With r2SCAN+rVV10, we obtain for LaS5Se (P1) a mean atomic volume of 25.7 Å^3/atom.
With DFT-PBEsol, we obtain for Al4Fe3Si (P4/mmm) a K_0 of 174 GPa.
Calculations on substitutional K on the Sr site (K(Sr)) (8-fold site) in monoclinic O4SiSr2 (sublattice concentration 1/8) with TM yield a total magnetization of the cell of 1 μB and a largest local magnetic moment (spin contribution) of 0.350 μB.
Calculations on AuSb2Sn (Cmmm) (pressurized to 0.5 GPa) with DFT-PBEsol yield a maximum distance from Au to its first-shell neighbors of 2.935 Å and a relative volume variation of -0.658 %.
Calculations on AgB2O16S4 (P-1) with r2SCAN and HSE06 yield a max. polar LO freq. of 1413 1/cm.
With DFT-r2SCAN, we obtain for Sr3TiIrO7 (I4mm) (remark: metallic, and in good metals electrons carry most of the heat) a Pugh's ratio B/G of 1.94, a P-wave velocity V_P of 6.39 km/s, a v_t of 3.53 km/s, a Debye-averaged speed of sound of 3.94 km/s, a T_Debye of 497 K and a minimal lattice thermal conductivity (k_min) of 1.3 W/(m·K).
With r2SCAN with HSE06 band edges, we obtain for substitutional C on the S site (C(S)) in zinc-blende SZn (at the defect's most favorable μ limit) a ΔH_f (E_F = E_VBM + E_g/2) of 3.76 eV.
With DFT-r2SCAN, we obtain for a (011)-oriented surface of B4Nb2Ta (Immm) (outermost layer Nb, subsurface B and, on the other side, outermost layer Ta, subsurface Nb) a mean E_surf of 3.84 J/m^2 and a mean tensile surface stress τ (in-plane average) of 3.6 N/m.
Calculations on NbO4Sn (Cm) with DFT-r2SCAN yield a K_0 of 157 GPa.
Calculations on C17H19ClN2O (P-1) with r2SCAN+rVV10 yield a hull distance of 214 meV per atom, a cohesive energy (E_coh) of 4.82 eV atom⁻¹ and a mass per unit volume of 1.38 g/cm³.
Calculations on Rb2S3Zr2 (R-3m) with rev-vdW-DF2 yield an interlayer sliding barrier of 0.06 meV/Å^2 and an interlayer sliding barrier (at the harder gap if there are two) of 0.06 meV/Å^2.
With DFT-r2SCAN, we obtain for F2La2OSe (R-3m) a shear elastic modulus of 47.4 GPa, a Young modulus of 122 GPa, a ν of 0.29, a mass per unit volume of 6.14 g/cm³, a B of 97.2 GPa and a universal elastic anisotropy index of 0.15.
Calculations on AsBaO8PSr2 (R3m) with mBEEF yield a computed band gap E_g of 5.17 eV.
Calculations on B2MoNiW (Imm2) with DFT-r2SCAN yield a W 5d partial density of states at the Fermi level per eV per W atom of 0.44, a Mo 4d partial density of states at the Fermi level per eV per Mo atom of 0.58, a Ni 3d partial density of states at the Fermi level per eV per Ni atom of 0.37 and a B 2p partial density of states at the Fermi level per eV per B atom of 0.067.
Calculations on V3W5 (Im-3m) with DFT-r2SCAN yield a formation energy of -0.09 eV atom⁻¹.
With r2SCAN+rVV10, we obtain for AgBa8Bi5 (I-4) a shear elastic modulus of 15.7 GPa, a Young modulus of 39.2 GPa, a ν of 0.25, a mass per unit volume of 6.32 g/cm³, a B of 26.0 GPa and a universal elastic anisotropy index of 0.38.